Calculated properties

Mo0.5W0.5Se2/MoSeS vdW heterojunction | r2SCAN+rVV10 | interface binding energy 17.5 meV/Å² | van der Waals gap 3.46 Å | potential step due to the interface dipole -0.0626 eV
Rb3CePu2Se6 (C2/m) | r2SCAN+rVV10 | abs(m_spin) on Ce (SOC) 1.02 μ_B | abs(m_spin) on Pu (SOC) 4.65 μ_B | total spin moment (SOC included) 10.69 μB per formula unit
AlBiSe (P21/m) | DFT (LDA) | lowest optical phonon frequency at Γ (imaginary shown as negative) 46.87 1/cm
YMn2Al2C (P4/mmm) | DFT (r2SCAN) (remark: doubtful) | volume 14.3 Å3/atom
Cl6In2NaSc (R3) | DFT (r2SCAN) | lowest optical phonon frequency at Γ (imaginary shown as negative) 21.65 1/cm | average ε∞ 3.633 | polarization-averaged long-wavelength refractive index 1.906 | birefringence Δn (ne − no) -0.015
Be2Zr (P6/mmm), isolated Si solute atom | DFT (r2SCAN) (remark: it replaces Be; with a chemical potential of -0.31 eV for the replaced atom) | enthalpy of dissolution of the solute from its elemental form -2.39 eV
Pnma IrSi(101)/P21/c Ba3P14(011) | r2SCAN+rVV10 with HSE06 band edges (remark: this method failed a lab check: a barrier's change between two metals on one substrate) | n-type barrier height 1.26 eV | p-type barrier height 1.18 eV
AlLu3O9SiSr (P21/c) | hybrid DFT (HSE06) | calculated smallest direct band-gap energy Eg,dir 6.04 eV